Computed values

Ag2MnAlTe4 (space group I-4) | r²SCAN+rVV10 | rms displacement at 298 K (Ag, c): 0.182 Å | rms displacement at 298 K (Ag, perpendicular to c): 0.176 Å | rms displacement at 298 K (Mn, c): 0.146 Å | rms displacement at 298 K (Mn, perpendicular to c): 0.152 Å | rms displacement at 298 K (Al, c): 0.145 Å | rms displacement at 298 K (Al, perpendicular to c): 0.144 Å